| formula | symmetry | functional | result |
|---|---|---|---|
| Sc2BiAs | R-3m | r2SCAN | phonon-limited resistivity at 300 K along the best direction in r2SCAN 20.45 μΩ cm; ratio of the highest to the lowest resistivity by direction in r2SCAN 1.25; phonon-limited resistivity at 77 K by Ziman's formula in r2SCAN 2.94 μΩ cm; rise of the phonon-limited resistivity with temperature at 300 K in r2SCAN 0.37 % per K; Drude lifetime of the electrons at 300 K in r2SCAN 28.3 fs; plasma energy in r2SCAN 2.81 eV |
| Ti4RhAg | P4/mmm | r2SCAN | phonon-limited resistivity at 300 K along the best direction in r2SCAN 20.40 μΩ cm |
| rock-salt indium monoarsenide | Fm-3m | r2SCAN | phonon-limited resistivity at 300 K along the best direction in r2SCAN 34.66 μΩ cm |
| HfTa2C2 | R-3m | r2SCAN | phonon-limited resistivity at 300 K along the best direction in r2SCAN 12.32 μΩ cm; ratio of the highest to the lowest resistivity by direction in r2SCAN 1.04; phonon-limited resistivity at 77 K by Ziman's formula in r2SCAN 1.41 μΩ cm; rise of the phonon-limited resistivity with temperature at 300 K in r2SCAN 0.45 % per K; Drude lifetime of the electrons at 300 K 22.4 fs; plasma energy in r2SCAN 4.18 eV |
| B2 RhAl | Pm-3m | r2SCAN | phonon-limited resistivity at 300 K along the best direction in r2SCAN 4.22 μΩ cm; ratio of the highest to the lowest resistivity by direction in r2SCAN 1; phonon-limited resistivity at 77 K by Ziman's formula in r2SCAN 0.48 μΩ cm; rise of the phonon-limited resistivity with temperature at 300 K in r2SCAN 0.39 % per K; Drude lifetime of the electrons at 300 K 46.9 fs; plasma energy in r2SCAN 4.97 eV |
| ScCd3 | P63/mmc | r2SCAN | phonon-limited resistivity at 300 K along the best direction in r2SCAN 18.73 μΩ cm; ratio of the highest to the lowest resistivity by direction in r2SCAN 1.02; phonon-limited resistivity at 77 K by Ziman's formula in r2SCAN 3.54 μΩ cm; rise of the phonon-limited resistivity with temperature at 300 K in r2SCAN 0.351 % per K; Drude lifetime of the electrons at 300 K 13.0 fs; plasma energy in r2SCAN 4.47 eV |
| Th3RuAl3Si2 | P-62m | r2SCAN | phonon-limited resistivity at 300 K along the best direction in r2SCAN 51.26 μΩ cm; ratio of the highest to the lowest resistivity by direction in r2SCAN 1.38; phonon-limited resistivity at 77 K by Ziman's formula in r2SCAN 9.65 μΩ cm; rise of the phonon-limited resistivity with temperature at 300 K 0.37 % per K; Drude lifetime of the electrons at 300 K in r2SCAN 8.4 fs; plasma energy in r2SCAN 3.05 eV |
| RbRu2P2 | I4/mmm | r2SCAN | phonon-limited resistivity at 300 K along the best direction in r2SCAN 16.37 μΩ cm; ratio of the highest to the lowest resistivity by direction in r2SCAN 6.19; phonon-limited resistivity at 77 K by Ziman's formula in r2SCAN 2.36 μΩ cm; rise of the phonon-limited resistivity with temperature at 300 K in r2SCAN 0.406 % per K; Drude lifetime of the electrons at 300 K 20.0 fs; plasma energy in r2SCAN 3.28 eV |
| Rh3In | P63/mmc | r2SCAN | phonon-limited resistivity at 300 K along the best direction in r2SCAN 18.68 μΩ cm |
| Y2CCl | R-3m | r2SCAN | phonon-limited resistivity at 300 K along the best direction in r2SCAN 26.30 μΩ cm; ratio of the highest to the lowest resistivity by direction in r2SCAN 3.92; phonon-limited resistivity at 77 K by Ziman's formula in r2SCAN 3.77 μΩ cm; rise of the phonon-limited resistivity with temperature at 300 K in r2SCAN 0.41 % per K; Drude lifetime of the electrons at 300 K in r2SCAN 9.7 fs; plasma energy in r2SCAN 3.81 eV |
| Y4CS3 | I4/mmm | r2SCAN | phonon-limited resistivity at 300 K along the best direction in r2SCAN 23.91 μΩ cm; product of density and phonon-limited resistivity at 300 K 125.3 μΩ cm g/cm³ |
| C16 Zr2Ni | I4/mcm | r2SCAN | phonon-limited resistivity at 300 K along the best direction in r2SCAN 77.96 μΩ cm; ratio of the highest to the lowest resistivity by direction in r2SCAN 1.51; phonon-limited resistivity at 77 K by Ziman's formula in r2SCAN 16.04 μΩ cm; rise of the phonon-limited resistivity with temperature at 300 K in r2SCAN 0.352 % per K; Drude lifetime of the electrons at 300 K in r2SCAN 5.9 fs; plasma energy in r2SCAN 3.07 eV |
| KRh2P2 | I4/mmm | r2SCAN | phonon-limited resistivity at 300 K along the best direction in r2SCAN 13.56 μΩ cm; ratio of the highest to the lowest resistivity by direction in r2SCAN 20.79; phonon-limited resistivity at 77 K by Ziman's formula 2.38 μΩ cm; rise of the phonon-limited resistivity with temperature at 300 K in r2SCAN 0.39 % per K; Drude lifetime of the electrons at 300 K in r2SCAN 20.0 fs; plasma energy in r2SCAN 3.51 eV |
| CaNiH3 | Pm-3m | r2SCAN | phonon-limited resistivity at 300 K along the best direction in r2SCAN 2.64 μΩ cm; ratio of the highest to the lowest resistivity by direction in r2SCAN 1; phonon-limited resistivity at 77 K by Ziman's formula 0.13 μΩ cm; rise of the phonon-limited resistivity with temperature at 300 K in r2SCAN 0.80 % per K; Drude lifetime of the electrons at 300 K in r2SCAN 67.9 fs; plasma energy in r2SCAN 5.23 eV |
| BaMg2Ag4Ge2 | P4/mmm | r2SCAN | phonon-limited resistivity at 300 K along the best direction in r2SCAN 14.93 μΩ cm; ratio of the highest to the lowest resistivity by direction in r2SCAN 1.56; phonon-limited resistivity at 77 K by Ziman's formula in r2SCAN 3.29 μΩ cm; rise of the phonon-limited resistivity with temperature at 300 K in r2SCAN 0.35 % per K; Drude lifetime of the electrons at 300 K in r2SCAN 13.5 fs; plasma energy in r2SCAN 4.62 eV |
| RbCo2P2 | I4/mmm | r2SCAN | phonon-limited resistivity at 300 K along the best direction in r2SCAN 12.51 μΩ cm; ratio of the highest to the lowest resistivity by direction in r2SCAN 19.78; phonon-limited resistivity at 77 K by Ziman's formula in r2SCAN 1.88 μΩ cm; rise of the phonon-limited resistivity with temperature at 300 K in r2SCAN 0.401 % per K; Drude lifetime of the electrons at 300 K 25.4 fs; plasma energy in r2SCAN 3.25 eV |
| BaZnIn3 | I4mm | r2SCAN | phonon-limited resistivity at 300 K along the best direction in r2SCAN 16.89 μΩ cm; ratio of the highest to the lowest resistivity by direction in r2SCAN 1.79; phonon-limited resistivity at 77 K by Ziman's formula in r2SCAN 4.16 μΩ cm; rise of the phonon-limited resistivity with temperature at 300 K in r2SCAN 0.344 % per K; Drude lifetime of the electrons at 300 K in r2SCAN 9.7 fs; plasma energy in r2SCAN 5.04 eV |
| LiNbB4 | P6/mmm | r2SCAN | phonon-limited resistivity at 300 K along the best direction in r2SCAN 7.52 μΩ cm; ratio of the highest to the lowest resistivity by direction in r2SCAN 3.11; phonon-limited resistivity at 77 K by Ziman's formula in r2SCAN 0.37 μΩ cm; rise of the phonon-limited resistivity with temperature at 300 K 0.56 % per K; Drude lifetime of the electrons at 300 K in r2SCAN 39.6 fs; plasma energy in r2SCAN 3.57 eV |
| fluorite-type platinum dialuminide | - | r2SCAN | phonon-limited resistivity at 300 K along the best direction in r2SCAN 6.92 μΩ cm; ratio of the highest to the lowest resistivity by direction in r2SCAN 1; phonon-limited resistivity at 77 K by Ziman's formula in r2SCAN 1.00 μΩ cm; rise of the phonon-limited resistivity with temperature at 300 K in r2SCAN 0.38 % per K; Drude lifetime of the electrons at 300 K 10.6 fs; plasma energy in r2SCAN 8.17 eV |
| NiGaSi | F-43m | r2SCAN | phonon-limited resistivity at 300 K along the best direction in r2SCAN 7.39 μΩ cm; ratio of the highest to the lowest resistivity by direction in r2SCAN 1; phonon-limited resistivity at 77 K by Ziman's formula 0.91 μΩ cm; rise of the phonon-limited resistivity with temperature at 300 K in r2SCAN 0.38 % per K; Drude lifetime of the electrons at 300 K in r2SCAN 11.1 fs; plasma energy in r2SCAN 7.73 eV |
| calcium metal | P63/mmc | r2SCAN | phonon-limited resistivity at 300 K along the best direction in r2SCAN 7.71 μΩ cm; ratio of the highest to the lowest resistivity by direction in r2SCAN 1.42; phonon-limited resistivity at 77 K by Ziman's formula in r2SCAN 1.77 μΩ cm; rise of the phonon-limited resistivity with temperature at 300 K in r2SCAN 0.35 % per K; Drude lifetime of the electrons at 300 K in r2SCAN 37.6 fs; plasma energy in r2SCAN 3.68 eV |
| Th2CP | R-3m | r2SCAN | phonon-limited resistivity at 300 K along the best direction in r2SCAN 46.71 μΩ cm; ratio of the highest to the lowest resistivity by direction in r2SCAN 1.02; phonon-limited resistivity at 77 K by Ziman's formula in r2SCAN 5.88 μΩ cm; rise of the phonon-limited resistivity with temperature at 300 K in r2SCAN 0.388 % per K; Drude lifetime of the electrons at 300 K in r2SCAN 6.6 fs; plasma energy in r2SCAN 3.97 eV |
| CsCl-type YZn | - | r2SCAN | phonon-limited resistivity at 300 K along the best direction in r2SCAN 38.64 μΩ cm; ratio of the highest to the lowest resistivity by direction in r2SCAN 1; phonon-limited resistivity at 77 K by Ziman's formula in r2SCAN 7.16 μΩ cm; rise of the phonon-limited resistivity with temperature at 300 K in r2SCAN 0.351 % per K; Drude lifetime of the electrons at 300 K in r2SCAN 6.2 fs; plasma energy in r2SCAN 4.52 eV |
| ThIrSb | P63mc | r2SCAN | phonon-limited resistivity at 300 K along the best direction in r2SCAN 72.71 μΩ cm; ratio of the highest to the lowest resistivity by direction in r2SCAN 1.31; phonon-limited resistivity at 77 K by Ziman's formula in r2SCAN 17.83 μΩ cm; rise of the phonon-limited resistivity with temperature at 300 K in r2SCAN 0.34 % per K; Drude lifetime of the electrons at 300 K in r2SCAN 13.5 fs; plasma energy in r2SCAN 2.14 eV |